DFT results

When HfAu5 (C2/m) is calculated with r²SCAN, the conventional cell volume is 216.4 Å³ and the number of atoms in the cell is 12. When I₂K₄Te (P3̄m1) is calculated with r2SCAN+rVV10, the conventional cell volume (7 atoms) is 345.9 Å³. When Pb₅Si₂Sn (I4̄) is calculated with GGA-PBEsol, the conventional cell volume is 547.7 Å³ and the number of atoms in the cell is 16. We ran rev-vdW-DF2 on aluminum nitride (P6₃/mmc) and found that its conventional cell volume is 61.83 Å³ and its number of atoms in the cell is 4. We ran mBEEF on TiMnIrSn (F-43m) and found that its conventional cell volume (Z = 4) is 233.2 Å³. When LaNbO4 (Cmc21) is calculated with LDA, the conventional cell volume is 318.7 Å³ and the number of formula units Z is 4. We ran LDA on CHfRuW (P6̄m2) and found that its conventional cell volume is 106.2 Å³ and its number of atoms in the cell is 8. When beta-lead(II) oxide is calculated with rev-vdW-DF2, the conventional cell volume is 157.2 Å³ and the number of atoms in the cell is 8. We ran HSE on Co₄Ir₂MoW (Amm2) (remark: doubtful) and found that its conventional cell volume is 210.0 Å³, its number of formula units Z is 2 and its volume per atom is 13.12 Å³. When Rh₃Ru (Pm3̄m) is calculated with r²SCAN, the conventional cell volume is 54.83 Å³ and the number of atoms in the cell is 4. When MoPd₂Ti₃ (P3̄m1) is calculated with r²SCAN, the conventional cell volume (Z = 2) is 186.5 Å³. When InSn₂Te₃ (P3̄m1) is calculated with LDA, the conventional cell volume is 180.3 Å³ and the number of formula units Z is 1. When NaAl(PO4)F (C2/c) is calculated with r²SCAN, the conventional cell volume (32 atoms) is 327.7 Å³ and the volume per atom is 10.24 Å³. We ran HSE on AuFRb₂ (R3̄m) and found that its conventional cell volume (hexagonal axes, Z = 3) is 382.9 Å³ and its volume per atom is 31.91 Å³. We ran rVV10 on S₂SnTe₂Ti (P3m1) and found that its conventional cell volume (6 atoms) is 159.7 Å³. When BaZr4Ru2Bi2 (P4/mmm) is calculated with r²SCAN, the conventional cell volume (Z = 1) is 231.8 Å³. When Ba₁₆O₄₈PtSr₇U₈ (I4/m) is calculated with r²SCAN, the conventional cell volume is 2752 Å³, the number of atoms in the cell is 160 and the volume per atom is 17.20 Å³. When GaO₃Sc (P6₃/mmc) is calculated with PET-MAD-S 1.6 (machine-learned potential), the conventional cell volume is 110.1 Å³, the number of formula units Z is 2 and the volume per atom is 11.01 Å³. When O₅TaV (I4mm) is calculated with r²SCAN, the conventional cell volume is 238.0 Å³ and the number of atoms in the cell is 14. We ran GGA-PBEsol on Pt4AgPdSn2 (R3m) and found that its conventional cell volume (hexagonal axes, 24 atoms) is 393.9 Å³. When CuO₃Ta (C2/m) is calculated with r²SCAN, the conventional cell volume is 581.2 Å³ and the number of atoms in the cell is 40. When In4SbN3 (P-43m) is calculated with PET-OMAD-S (machine-learned potential), the conventional cell volume (Z = 1) is 155.5 Å³. We ran r2SCAN0 on half-Heusler AsHfIr and found that its conventional cell volume is 222.5 Å³, its number of atoms in the cell is 12 and its volume per atom is 18.54 Å³. When MoNbNi₆ (P6̄m2) is calculated with r²SCAN, the conventional cell volume is 94.46 Å³ and the number of atoms in the cell is 8.